First-principles data

Compound, Space group, Method, DOS(EF) [per eV per atom]
GaZn₃Hf₄, Pmm2, r²SCAN, 0.68
ZnAgCuZr, F4̄3m, r²SCAN, 0.37
GaRh₂Sr₂, Immm, r²SCAN, 0.48
PdIrNi₂, Pmmm, r²SCAN, 0.91
Ca2NiGa, R3m, r²SCAN+rVV10, 0.79
PdAs, Pnma, r²SCAN, 0.45
InAu₅La₆, Immm, r²SCAN, 0.72
Mo₄V₃Ti₂, P3̄m1, r²SCAN, 1.04
Mo₂TaTe₆, C2/m, r²SCAN+rVV10, 0.21
RuY₃Ge₃, C2/m, r²SCAN, 0.42
NiMg₂, I4/mmm, r²SCAN, 0.40
AuLa₃Si₃, Imm2, r²SCAN, 0.47
Na₃CmF₈, I4/mmm, r²SCAN, 0.43
Au₂CeGe₂, C2/m, r²SCAN, 0.36
GaNi₂La₂, Immm, r²SCAN, 0.70
PaY₂Cs₃Se₆, C2/m, r²SCAN+rVV10, 0.49